With DFT-r2SCAN, we obtain for Ga5O4Ti (P-3m1, trigonal) an E_f of -1.53 eV per atom. With r²SCAN+rVV10, we obtain for H2Li2Pd (I4/mmm, tetragonal) an E_f of -0.45 eV per atom. Calculations on Zn3Al3Si2TaO14 (P321) with SCAN (remark: doubtful: it includes the strain energy of another functional's geometry) yield an E_f of -2.70 eV per atom. Calculations on Al4Cu9 (P-43m, cubic) with DFT-r2SCAN yield an E_f of -0.23 eV per atom. Experiment gives it a formation enthalpy of -294 kJ/mol (298 K).